r²SCAN+rVV10 run on film of orthorhombic GeS(100) on tetragonal AgInS₂(110) finished: work of separation per unit area = 0.358 J m-2, d_min (film–substrate) = 2.56 Å, potential step due to the interface dipole = -0.558 eV
r²SCAN+U run on KFe3(SO4)2(OH)6 in R-3m finished: electron eff. mass (ab plane) = 3.3 mₑ